Simulation summary

B2C3Sc3 (No. 65) | r²SCAN | cell volume V (16 atoms) 183.0 Å³
Ag3Au2Mg (No. 155) | r²SCAN | cell volume V (hexagonal axes, Z = 3) 312.7 Å³
IrPt2Si4 (No. 12) | PET-OMAD-S (machine-learned potential) | cell volume V 213.1 Å³ | number of atoms in the cell 14
Cu3PdSbSe5 (No. 1) | r2SCAN+rVV10 | cell volume V (Z = 1) 222.6 Å³ | volume per atom 22.26 Å³